{"compound": "LaBi₂O₄I", "space_group": "P4/mmm", "method": "SCAN", "unit cell volume (8 atoms) [Å³]": 156.2, "volume per atom [Å³]": 19.52}
{"compound": "chalcopyrite CdSiAs₂", "method": "r2SCAN+rVV10", "unit cell volume [Å³]": 378.7, "number of formula units Z": 4, "volume per atom [Å³]": 23.67}
{"compound": "CaCuBi", "space_group": "P6₃/mmc", "method": "PET-OMat-S (machine-learned potential)", "volume of the unit cell (6 atoms) [Å³]": 150.7}
{"compound": "CdIn₂PbAs₄", "space_group": "I-42m", "method": "PET-OMAD-S (machine-learned potential)", "unit-cell volume (16 atoms) [Å³]": 462.1}
{"compound": "Ti₂In₃", "space_group": "P4/m", "method": "DFT (r2SCAN)", "conventional cell volume [Å³]": 197.3, "number of atoms in the cell": 10, "volume per atom [Å³]": 19.73}
{"compound": "IrNi2Si4", "space_group": "R-3m", "method": "DFT (PBEsol)", "unit cell volume (hexagonal axes) [Å³]": 281.5, "number of formula units Z": 3}
{"compound": "CsVS₂", "space_group": "C2/c", "method": "DFT (r2SCAN)", "cell volume V [Å³]": 509.6, "number of atoms in the cell": 16}
{"compound": "BaCaZr₂O₆", "space_group": "Imm2", "method": "DFT (r2SCAN)", "volume of the unit cell (20 atoms) [Å³]": 279.6, "volume per atom [Å³]": 13.98}
{"compound": "A15 V3Ge", "space_group": "Pm-3n", "method": "DFT (PBEsol)", "cell volume [Å³]": 104.2, "number of formula units Z": 2}
{"compound": "Li2GeF6", "space_group": "P-31m", "method": "r2SCAN+rVV10", "unit cell volume (Z = 1) [Å³]": 85.11}
{"compound": "MgCdPd₃Si", "space_group": "R3m", "method": "BEEF-vdW", "volume of the unit cell (hexagonal axes) [Å³]": 304.3, "number of formula units Z": 3, "volume per atom [Å³]": 16.91}
{"compound": "SbScSe2Te", "space_group": "R3m", "method": "PET-OMAD-S+D3(BJ) (machine-learned potential)", "unit-cell volume (hexagonal axes, Z = 3) [Å³]": 369.3, "volume per atom [Å³]": 24.62}